{"compound": "cesium zinc gallium bromide (CsZnGaBr4)", "space_group": "P21/m, monoclinic", "method": "r2SCAN+rVV10", "splitting of the top two valence bands [eV]": 0.19}
{"compound": "LiLaHf2N4", "space_group": "Cmcm", "method": "r2SCAN", "splitting of the top two valence bands [eV]": 0.01}
{"compound": "Ga6(BO3)5F3", "space_group": "P63/m, hexagonal", "method": "r2SCAN", "splitting of the top two valence bands [eV]": 0.00}
{"compound": "NaLaSeS", "space_group": "R3m, rhombohedral", "method": "r2SCAN+rVV10", "splitting of the top two valence bands [eV]": 0.00}
{"compound": "C9H9N3O5", "space_group": "P21", "method": "r2SCAN+rVV10", "splitting of the top two valence bands [eV]": 0.00}
{"compound": "copper niobium fluoride (CuNbF6)", "space_group": "R-3, rhombohedral", "method": "r2SCAN", "splitting of the top two valence bands [eV]": 0.00}
{"compound": "NaYGe2Br8", "space_group": "P-1, triclinic", "method": "r2SCAN+rVV10", "splitting of the top two valence bands [eV]": 0.04}
{"compound": "SrMgP3O2N5", "space_group": "P21/c, monoclinic", "method": "r2SCAN", "splitting of the top two valence bands [eV]": 0.00}
{"compound": "cesium calcium cadmium fluoride (Cs4CaCd3F12)", "space_group": "Im-3m, cubic", "method": "r2SCAN", "splitting of the top two valence bands [eV]": 0.52}
{"compound": "Cs3Rb3MgCl8", "space_group": "R-3m", "method": "r2SCAN+rVV10", "splitting of the top two valence bands [eV]": 0.00}
{"compound": "LiCaInN2", "space_group": "P21/c", "method": "r2SCAN", "splitting of the top two valence bands [eV]": 0.00}
{"compound": "BaAu2SiTe4", "space_group": "I222, orthorhombic", "method": "r2SCAN+rVV10", "splitting of the top two valence bands [eV]": 0.90}